Calculated properties

Formula & Symmetry & System & Functional & Remark & Result \\
\hline
Pd4Pt & R-3m & - & r2SCAN & - & Fermi-level DOS projected onto Pd 4d orbitals (per eV per Pd atom) 1.43; Fermi-level DOS projected onto Pt 5d orbitals (per eV per Pt atom) 1.40 \\
(112) AgPdS2O8 surface & C2/m, #12 & top layer O, then O, from the bulk band edges & HSE06 & - & surface ionization potential 8.3 eV \\
Zn3CuPt2 & P-3m1, #164 & - & r2SCAN & - & reflectance (λ = 450 nm) 47 %; reflectance (λ = 550 nm) 65 %; reflectance (λ = 633 nm) 78 %; reflectance (λ = 650 nm) 79 % \\
amorphous HfO2 & - & Te on Hf's site, mean over sites & HSE06 & this method missed its lab check; a learned potential made the glass & vertical charge transition level above the VBM, charge 0 to +1 0.49 eV; vertical trap depth below the conduction band edge for q = 0 → +1 5.13 eV; vertical charge transition level above the VBM, charge -1 to 0 2.15 eV; vertical trap depth below the conduction band edge for q = -1 → 0 3.47 eV \\
CdHgSeS & R3m, #160 & V_Se center & HSE06 & further charges may be stable & ε(+2/0) − Ev 0.67 eV; Ec − ε(+2/0) 0.03 eV \\
YTe2Se bilayer & - & - & r²SCAN+rVV10 & this method failed a lab check: work of separation & work of adhesion 0.39 J m⁻² \\
AlHfC2 & P4/mmm, #123 & under uniaxial strain of -1.2% in the [001] direction & HSE06 & - & computed Eg 0.0 eV \\
CeAg2N2 & P-3m1, #164 & -1.2% (0001) biaxial strain & r2SCAN & - & DOS near EF (about ±0.2 eV) 0.167 states/eV per atom; strain-induced change in total energy 2.817 meV/atom; average of the two in-plane principal stresses (tension taken as positive) -2.236 GPa \\
P-6m2 NbN(10-10) on Fd-3m ZnCr2O4(110), fit 3 & - & - & r²SCAN+rVV10 & - & shortest film–substrate distance 1.87 Å; interface dipole 0.827 eV \\
FeGe (iron germanide) & C2/m, #12 & - & r2SCAN & - & elastic stiffness C46 1.7 GPa \\
ordered AlP0.6As0.4 & R3m, #160 & - & HSE06 & - & computed min. direct gap 3.142 eV \\
ordered InSb0.25P0.75 & P-43m, #215 & - & HSE06 & - & computed smallest direct gap 0.67 eV \\
C5H8O5Zn & P2_1/c, #14 & - & r²SCAN+rVV10 & - & shear modulus μ 12.6 GPa; Young's modulus 32.6 GPa; Poisson's ratio ν 0.29; theoretical density 2.14 g/cm3; inverse volume compressibility 23.0 GPa; universal anisotropy index A^U 3.0 \\
Cmc21 Sr2Nb2O7(010) on F-43m AlP(110) & - & - & r²SCAN+rVV10 & - & interfacial work of separation 1.43 J m⁻²; shortest film–substrate distance 1.88 Å; interface dipole -1.87 eV \\
MgAgAsO4 & I-4, #82 & - & r2SCAN & - & highest electromechanical coupling k² in the thickness-shear mode 5.0 %; thin-film piezo coefficient e31f (max.) 0.32 C/m2; maximum harvesting FOM (e31,f)²/(ε_0ε_r) 1.8 GPa \\
Mo7TaNb & Fmm2, #42 & - & SevenNet-l3i5 (machine-learned potential) & - & V/N 16 A^3/atom \\
Ca(BF4)2 & R-3 & - & r²SCAN+rVV10 & - & average QTAIM atomic volume of Ca 11.8 Å3; average QTAIM atomic volume of B 1.0 Å3; average QTAIM atomic volume of F 13.5 Å3 \\
HgSbAs & P3m1 & - & PBEsol & - & K0 41 GPa \\
KBiSn2F8 & P2/m & 119Sn Mössbauer spectrum & r²SCAN+rVV10 & - & δIS (Sn, rel. to CaSnO3 or SnO2) 3.82 mm/s; Mössbauer quadrupole splitting of tin 1.60 mm/s; EFG tensor eigenvalue Vzz for Sn -19.3 ×10²¹ V/m²; asymmetry parameter of the electric field gradient at Sn 0.01 \\
SrIn4 & I4/mmm & - & HSE06 & - & computed Eg 0.0 eV \\
BiSb3O9 & P2_1/m, #11 & W_Sb center, 2a (0, 0, 0) & r²SCAN with HSE06 band edges & further charges may be stable & PL band width W(300 K) for hole capture by the 0 state 0.60 eV \\
ordered RhGa0.8Al0.2 & P4/mmm, #123 & - & r2SCAN & - & enthalpy of formation -0.8 eV/atom \\
CsCl-type LiPd & Pm-3m & +3% biaxial strain in the (111) plane & PET-MAD-S 1.6 (machine-learned potential) & - & strain-induced change in total energy 10.29 meV/atom; average of the two in-plane principal stresses (tension taken as positive) 4.148 GPa \\
Pu3PaCs3Se8 & R-3m, #166 & - & r²SCAN+rVV10 & - & V/N 36 A^3/atom \\